Simulation summary

r2SCAN gives Cr9Ga2Si (No. 131) a net magnetic moment of 0.00 μB/formula unit.
HSE06 predicts that MnFe2ZnN (No. 123) (remark: another spin order may be lower) has a magnetic moment of 8.60 μB per formula unit.